First-principles data

According to DFT-HSE06, ordered Cs0.5Na0.5AcO2 (space group Cmcm, No. 63) has a computed minimum direct band gap of 4.36 eV, a computed band-gap energy (incl. SOC) of 4.08 eV and a computed minimum vertical band gap in the presence of SOC of 4.26 eV.
According to DFT-r2SCAN, BaSrEuBiO6 (space group P-1, No. 2) has a computed minimum direct band gap of 0.63 eV and a computed band-gap energy (incl. SOC) of 0.47 eV.
At the revPBE level, Cs2ZnGe3S8 (space group P21/c, No. 14) (remark: it relaxed far from the starting structure) shows a computed minimum direct band gap of 2.23 eV.
At the DFT-HSE06 level, Ac6CmO12 (space group R-3, No. 148) shows a computed minimum direct band gap of 1.63 eV and a computed band-gap energy (incl. SOC) of 1.59 eV.
At the r2SCAN+rVV10 level, KAgZnSe2 (space group Cmme, No. 67) shows a computed minimum direct band gap of 1.74 eV.
At the DFT-HSE06 level, NaMnBO3 (space group C2/c, No. 15) shows a computed minimum direct band gap of 4.30 eV.
At the DFT-r2SCAN level, La2ZnSnO6 (space group P21/c, No. 14) shows a computed minimum direct band gap of 3.67 eV.
At the DFT-HSE06 level, Ac2In(SH)S4 (space group Cmc21, No. 36) shows a computed minimum direct band gap of 2.35 eV, a computed band-gap energy (incl. SOC) of 2.35 eV and a computed minimum vertical band gap in the presence of SOC of 2.35 eV.
At the DFT-HSE06 level, Ge3MoF9 (space group Cc, No. 9) shows a computed minimum direct band gap of 4.23 eV.
At the DFT-HSE06 level, CsBa2Cr2H11 (space group I4/mmm) shows a computed minimum direct band gap of 4.77 eV.
At the r2SCAN+rVV10 level, KTlAgCl3 (space group P21/m) shows a computed minimum direct band gap of 2.81 eV and a computed band-gap energy (incl. SOC) of 2.74 eV.
At the DFT-HSE06 level, ZnBeTe2 (space group R3m, No. 160) shows a computed minimum direct band gap of 2.97 eV.
At the DFT-HSE06 level, Y4Al4O11 (space group P1, No. 1) shows a computed minimum direct band gap of 3.01 eV.
According to r2SCAN+rVV10, TlBaPS4 (space group P21/m, No. 11) has a computed minimum direct band gap of 2.39 eV and a computed band-gap energy (incl. SOC) of 2.28 eV.
According to an optimally tuned hybrid with spin-orbit coupling, c-Zr3N4 (space group I-43d, No. 220) (on the r2SCAN structure) has a computed minimum direct band gap of 1.27 eV. Experiment gives it a band gap of 1.6 eV (cubic Th3P4 type, direct; spectroscopy combined with theory, soft X-ray spectroscopy).
According to DFT-r2SCAN, BaZnO2 (space group Cmcm) has a computed minimum direct band gap of 2.82 eV.